{"compound": "Gd3Y13O24", "space_group": "P1", "method": "DFT (r2SCAN)", "other spins edge below the valence band top [eV]": 0.04, "other spins edge above the conduction band bottom [eV]": 0.03}
{"compound": "Bi17W3O34", "space_group": "P1", "method": "r2SCAN+U", "other spins edge below the valence band top [eV]": 1.50, "other spins edge above the conduction band bottom [eV]": 0.44}
{"compound": "CsAg2CeCl6", "space_group": "R-3", "method": "r2SCAN+U", "other spins edge below the valence band top [eV]": 0.81, "other spins edge above the conduction band bottom [eV]": 0.83}
{"compound": "RbMn(PO4)2", "space_group": "P-1", "method": "r2SCAN+U", "other spins edge below the valence band top [eV]": 0.24, "other spins edge above the conduction band bottom [eV]": 2.66}
{"compound": "CsLiOsCl6", "space_group": "P312", "method": "r2SCAN+rVV10", "other spins edge below the valence band top [eV]": 0.51, "other spins edge above the conduction band bottom [eV]": 1.93}
{"compound": "KLi2UBr6", "space_group": "C2/c", "method": "r2SCAN+U", "other spins edge below the valence band top [eV]": 2.27, "other spins edge above the conduction band bottom [eV]": 0.41}
{"compound": "EuSi2O2N2", "space_group": "P1", "method": "DFT (r2SCAN)", "other spins edge below the valence band top [eV]": 3.88, "other spins edge above the conduction band bottom [eV]": 0.43}
{"compound": "Na3EuF7", "space_group": "Cm", "method": "DFT (r2SCAN)", "other spins edge below the valence band top [eV]": 0.15, "other spins edge above the conduction band bottom [eV]": 3.85}
{"compound": "HgCoCl4", "space_group": "P-42c", "method": "r2SCAN+U+rVV10", "other spins edge below the valence band top [eV]": 0.23, "other spins edge above the conduction band bottom [eV]": 0.11}
{"compound": "NpSeBr9", "space_group": "P21/m", "method": "r2SCAN+rVV10", "other spins edge below the valence band top [eV]": 0.40, "other spins edge above the conduction band bottom [eV]": 0.86}
{"compound": "Cs2TaCl6", "space_group": "Fm-3m", "method": "r2SCAN+rVV10", "other spins edge below the valence band top [eV]": 3.15, "other spins edge above the conduction band bottom [eV]": 0.39}
{"compound": "Rb2V3O8", "space_group": "P4bm", "method": "r2SCAN+U", "other spins edge below the valence band top [eV]": 2.03, "other spins edge above the conduction band bottom [eV]": 0.04}
{"compound": "Na6VF8", "space_group": "Fm-3m", "method": "r2SCAN+U", "other spins edge below the valence band top [eV]": 5.19, "other spins edge above the conduction band bottom [eV]": 0.16}
{"compound": "Ba(O2)3", "space_group": "C2/c", "method": "DFT (r2SCAN)", "other spins edge below the valence band top [eV]": 0.74, "other spins edge above the conduction band bottom [eV]": 4.21}
{"compound": "NaMoF6", "space_group": "C2/m", "method": "r2SCAN+U", "other spins edge below the valence band top [eV]": 3.01, "other spins edge above the conduction band bottom [eV]": 0.54}
{"compound": "Na5FeF8", "space_group": "Cmmm", "method": "r2SCAN+U", "other spins edge below the valence band top [eV]": 0.60, "other spins edge above the conduction band bottom [eV]": 2.63}
{"compound": "Sr2NiPuO6", "space_group": "P21/c", "method": "r2SCAN+U", "other spins edge below the valence band top [eV]": 1.06, "other spins edge above the conduction band bottom [eV]": 0.94}
{"compound": "TlMnSn2Cl8", "space_group": "P-1", "method": "r2SCAN+U+rVV10", "other spins edge below the valence band top [eV]": 0.00, "other spins edge above the conduction band bottom [eV]": 2.33}
{"compound": "Mg3Cr2O8", "space_group": "C2221", "method": "r2SCAN+U", "other spins edge below the valence band top [eV]": 1.94, "other spins edge above the conduction band bottom [eV]": 1.18}
{"compound": "RbAg2HfF8", "space_group": "C2/m", "method": "DFT (r2SCAN)", "other spins edge below the valence band top [eV]": 0.37, "other spins edge above the conduction band bottom [eV]": 3.21}
{"compound": "TlCdPaBr6", "space_group": "P-31c", "method": "r2SCAN+rVV10", "other spins edge below the valence band top [eV]": 2.66, "other spins edge above the conduction band bottom [eV]": 0.37}
{"compound": "Bi2VO5", "space_group": "Ama2", "method": "r2SCAN+U", "other spins edge below the valence band top [eV]": 1.00, "other spins edge above the conduction band bottom [eV]": 0.37}
{"compound": "Ba3MnMo2O9", "space_group": "C2", "method": "r2SCAN+U", "other spins edge below the valence band top [eV]": 0.48, "other spins edge above the conduction band bottom [eV]": 0.75}
{"compound": "CeIn2GaI6", "space_group": "R3", "method": "r2SCAN+U", "other spins edge below the valence band top [eV]": 0.01, "other spins edge above the conduction band bottom [eV]": 0.89}